Simulation summary

Q: What does r2SCAN+rVV10 with HSE06 band edges give for Ge_P in fibrous red elemental phosphorus (2i site, fractional coordinates 0.29, 0.37, 0.33, growth regime where this defect forms most readily)?
A: The formation energy ΔEf with the Fermi level at the center of the bandgap is 0.79 eV.

Q: What does r2SCAN+rVV10 give for rhombohedral InSnTe2 (space group #166)?
A: The spectral reflectance R(λ) at 450 nm is 61 %, the spectral reflectance R(λ) at 550 nm is 68 %, the spectral reflectance R(λ) at 633 nm is 64 % and the spectral reflectance R(λ) at 650 nm is 62 %.

Q: What does DFT (r2SCAN) give for cubic LaScZnAl (space group #216)?
A: The imaginary part of the dielectric constant due to interband transitions at 0.5 eV is 38, the imaginary part of the dielectric constant due to interband transitions at 0.75 eV is 23, the imaginary part of the dielectric constant due to interband transitions at 1 eV is 28, the imaginary part of the dielectric constant due to interband transitions at 1.25 eV is 26, the imaginary part of the dielectric constant due to interband transitions at 1.5 eV is 28 and the imaginary part of the dielectric constant due to interband transitions at 2 eV is 23.

Q: What does DFT (r2SCAN) give for monoclinic YPtAl (space group #11)?
A: The calculated band-gap energy is 0.00 eV.

Q: What does r2SCAN+rVV10 give for 1L-MoSe2 on a Ta (110) electrode?
A: The unrelaxed work of adhesion is 1.812 J m-2, the interfacial spacing is 2.362 Å, the contact work function is 4.887 eV and the vacuum-level shift ΔE_vac upon sheet adsorption is -0.329 eV.

Q: What does r2SCAN with HSE06 band edges give for interstitial H in V2O5 (space group Cc) (remark: further charges may be stable)?
A: The emission bandwidth at 300 K for hole capture by a center of charge 0 is 0.60 eV.

Q: What does hybrid DFT (HSE06) give for a (1 1 0)-oriented tetragonal ordered ZnGe0.5Si0.5N2 surface (space group #82) (N termination above ZnGe, from the bulk band edges)?
A: The surface electron affinity χ is 2.97 eV.

Q: What does hybrid DFT (HSE06) give for BaK2HfSe3S (space group P1)?
A: The calculated min. direct gap is 3.834 eV.

Task: estimate the hybrid DFT (HSE06) result for Cr_Bi in rhombohedral bismuth(III) telluride (space group #166).
Answer: ZPL energy for hole capture by the -1 charge state 0.67 eV, relaxation energy E_rel (hole capture, initial charge -1) 0.23 eV, avg. phonon energy (h⁺ capture at q = -1) 11 meV, lower bound on the Huang–Rhys factor S for hole capture in charge state -1 21.0, classical barrier ΔEb for non-radiative hole capture in the -1 charge state 0.21 eV and PL peak position for radiative hole capture by the -1 charge state 0.44 eV

Task: estimate the DFT (r2SCAN) result for monoclinic LiMo2SbO8 (space group #15).
Answer: high-frequency relative permittivity 4.95, ionic dielectric constant ε_ion 12.5, optical refractive index 2.23, n_max − n_min 0.158, sub-bandgap reflectance 0.144 and optical polarizability 19.9 Å³ per formula unit

Task: estimate the DFT (r2SCAN) result for monoclinic YSc3O6 (space group #11).
Answer: electron–LO-phonon coupling constant αe 2.35, stabilisation energy of the electron polaron 194 meV, m*_pol (electron) 1.7 m0, Fröhlich α (holes) 2.86, Eb (hole polaron) 239 meV and polaron effective mass mp* (holes) 3.2 m0

Q: What does DFT (r2SCAN) give for Y2MgPd3Ge4 (space group P-4m2)?
A: The ⟨V_Bader⟩(Y) is 16.2 Å³, the ⟨V_Bader⟩(Mg) is 5.7 Å³, the ⟨V_Bader⟩(Pd) is 22.0 Å³ and the ⟨V_Bader⟩(Ge) is 20.7 Å³.

Q: What does DFT (r2SCAN) give for orthorhombic SrRhGa2 (space group #63)?
A: The hyperbolic bandwidth is 0.00 eV and the avg. Im ε_inter for λ from 800 to 2500 nm is 32.

Q: What does r2SCAN+rVV10 give for tetragonal RbCdInBi2 (space group #119)?
A: The calculated band-gap energy is 0.00 eV.

Task: estimate the PBEsol+DMFT result for tetragonal La2MnCo3P4 (space group #115) (in the La2MnIr3P4 lattice).
Answer: largest screened d-shell local moment in the paramagnetic phase 2.982 μ_B and maximum equal-time d-shell moment 3.269 μ_B

Task: estimate the DFT (r2SCAN) result for Se substituting for S (next to 1 Cd and 3 Mo) in Mo6CdS8 (space group R-3) (1 in 16).
Answer: unit-cell parameter a 9.423 Å, lattice constant c 10.92 Å, average nearest-neighbor distance at the 4-coordinate dopant site 2.517 Å and relative change in mean atomic volume 0.777 %

Q: What does rVV10 give for monoclinic ordered Hf0.5Ti0.5Te2 (space group #10) (under an applied pressure of 1.5 GPa)?
A: The cell volume per atom is 28.4 A^3/atom.

Task: estimate the r2SCAN+rVV10 result for P63/mmc Co(0001) on I4/mmm MoSi2(001), fit 2.
Answer: W_sep 4.03 J m-2, shortest distance across the interface 2.18 Å and V_CPD 0.571 eV

Q: What does r2SCAN+D3(BJ) give for a (0 1 0)-oriented monoclinic CdSiPAs surface (space group #9) (8.1-Å-thick slab)?
A: The surface ionization potential is 5.35 eV.

Q: What does DFT (r2SCAN) give for La3Cu4Ge4 (space group Immm)?
A: The modulus of rigidity (G) is 53.4 GPa, the Young's modulus of elasticity is 134 GPa, the Poisson ratio is 0.25, the mass per unit volume is 7.18 g/cm3, the B is 90.6 GPa and the A^U is 0.08.

Task: estimate the r2SCAN with HSE06 band edges result for v_H in tetragonal CsRb2CdH5 (space group #140) (4c position, (x, y, z) = (0, 0, 0), μi fixed by equilibrium with the crystal's decomposition products) (remark: further charges may be stable).
Answer: formation energy ΔEf with the Fermi level at the center of the bandgap 0.04 eV

Q: What does r2SCAN+rVV10 give for I41/a ZrGeO4(001) on Pnma ScAlO3(100)?
A: The W_sep is 1.56 J m-2, the shortest distance across the interface is 1.92 Å and the interface dipole is 0.14 eV.

Task: estimate the DFT (r2SCAN) result for monoclinic HfNbCoSi2 (space group #12).
Answer: magnetization M 0.00 μB/atom

Q: What does HSE06 + spin-orbit coupling give for rhombohedral CuGeAsS (space group #160)?
A: The CBM effective mass is 0.10 m0.

Task: estimate the DFT (r2SCAN) result for orthorhombic ZrRuAl (space group #63) (remark: metallic, and in good metals electrons carry most of the heat).
Answer: κel at 300 K from the Wiedemann–Franz relation 28 W/m-K, bulk/shear modulus ratio 2.39, longitudinal wave speed cL 5.99 km/s, S-wave velocity VS 3.11 km/s, average speed of sound 3.48 km/s, ΘD 402 K and minimum lattice thermal conductivity 1.0 W/m-K

Task: estimate the DFT (r2SCAN) result for CaSiP2 (space group P41212).
Answer: electron effective mass for density of states calculations 0.40 m0, effective density of states for electrons at T = 300 K 6.3e+18 per cm³, energy separation between the two lowest conduction bands 0.00 eV, hole effective mass mp* 1.5 m0, effective hole mass for density of states calculations 1.9 m0 and effective density of states in the valence band at 300 K 6.3e+19 per cm³

Q: What does a fit to the RPA's screening (on r2SCAN's bands) give for HgCdO2 (space group C2/m)?
A: The range-separation parameter of the model dielectric function is 1.38 Å⁻¹.

Q: What does r2SCAN+rVV10 give for rhombohedral LiIn2PuBr6 (space group #148)?
A: The Pu spin moment magnitude (with SOC) is 4.63 μ_B and the net spin magnetic moment including spin–orbit interaction is 4.86 μB per formula unit.

Task: estimate the DFT-PBEsol result for tetragonal Pt6CuSb (space group #123) (ordering with P4/mmm symmetry, 33% of pairs unlike).
Answer: cell volume per atom 15.3 A^3/atom

Q: What does DFT (r2SCAN) give for tetragonal Y2CuGa2 (space group #127)?
A: The Y 4d PDOS per atom integrated over occupied states is 2.1, the band center ε_4d − EF of occupied Y states is -1.70 eV, the Cu 3d PDOS per atom integrated over occupied states is 9.7, the band center ε_3d − EF of occupied Cu states is -2.82 eV, the Ga 4s PDOS per atom integrated over occupied states is 1.2 and the band center ε_4s − EF of occupied Ga states is -6.25 eV.

Task: estimate the HISS result for orthorhombic MoNbS4 (space group #38).
Answer: calculated band-gap energy 0.00 eV

Task: estimate the r2SCAN+U+rVV10 result for triclinic RbBa2CrCl8 (space group #2).
Answer: valence-band separation Ev1 − Ev2 within the VBM spin channel 0.00 eV